DFT results

With r²SCAN+rVV10, we obtain for amorphous Sn78Ge22 oxide (remark: a learned potential made the glass) a vibrational entropy at 300 K of 2.32 k_B per atom and a phonon zero-point energy of 71.2 meV atom⁻¹.
Calculations on a-Y2O3–HfO2–Al2O3 (29.8 mol% Y2O3, 47.3 mol% HfO2, 22.9 mol% Al2O3) with r²SCAN+rVV10 (remark: a learned potential made the glass) yield a vibrational entropy at 300 K of 2.27 k_B per atom and a phonon zero-point energy of 70.8 meV atom⁻¹.